formula & space group & theory & remark & result \\
\hline
cesium vanadium bromide (CsVBr3) & P6_3/mmc & PBEsol & doubtful & conventional cell volume (Z = 2) 308.5 Å³ \\
chromium bismuth selenide (CrBiSe2) & R-3m & SevenNet-l3i5 (machine-learned potential) & - & unit-cell volume (hexagonal axes, 12 atoms) 296.1 Å³ \\
potassium sodium hydride (KNa2H3) & Immm & r2SCAN & - & volume of the conventional unit cell 206.5 Å³; number of formula units Z 2 \\
Mo2SSeTe2 & R3m & rVV10 & - & unit-cell volume (hexagonal axes) 411.4 Å³; number of formula units Z 3 \\
Ba-Au compound Ba2Au & P-3m1 & PET-OMAD-S (machine-learned potential) & - & volume of the conventional unit cell (3 atoms) 143.2 Å³; volume per atom 47.73 Å³ \\
Zn5S3Se2 & Cm & r2SCAN & - & volume of the conventional unit cell 415.3 Å³; number of formula units Z 2 \\
Bi4S3Te3 & C2/m & rVV10 & - & volume of the conventional unit cell (20 atoms) 645.7 Å³; volume per atom 32.29 Å³ \\
Mo-Ru-Ag compound Mo6RuAg & Pm-3 & PBEsol & - & unit cell volume (8 atoms) 121.9 Å³ \\
La2SbTe & Fd-3m & PBEsol & - & volume of the unit cell 2123 Å³; number of atoms in the cell 64 \\
Te3O4 & Pmmm & PBE+D3 & - & cell volume V 319.3 Å³; number of atoms in the cell 14 \\
zirconium nitride (ZrN) & P6_3/mmc & r2SCAN+SOC & - & volume of the conventional unit cell (4 atoms) 48.22 Å³ \\
In2AuSb & F-43m & MACE-MPA-0 (machine-learned potential) & - & unit cell volume 401.9 Å³; number of atoms in the cell 16 \\
Pd-Ag-Hg compound Pd4Ag3Hg & P4/mmm & r2SCAN & - & unit cell volume (8 atoms) 131.5 Å³ \\
zirconium zinc silicide (Zr2Zn3Si) & Pmm2 & PBEsol & - & volume of the unit cell (6 atoms) 97.39 Å³; volume per atom 16.23 Å³ \\
CsEuF3 & Pnma & r2SCAN & - & cell volume (Z = 4) 431.4 Å³ \\
TiCoSi & P4/nmm & SevenNet-0 (machine-learned potential) & doubtful: it relaxed to a cell whose proportions differ from the given one's by over 8% & unit cell volume (6 atoms) 79.37 Å³ \\